Computed values

Task: estimate the r2SCAN+rVV10 result for RbHgNpTe3 (Cmcm).
Answer: average Bader charge of Rb 0.80 e, average Bader charge of Hg 0.01 e, average Bader charge of Np 1.67 e and average Bader charge of Te -0.83 e

Task: estimate the PBEsol result for PtHfSi (F4̄3m) (remark: without LO-TO splitting).
Answer: ω_max(Γ) 264 cm^-1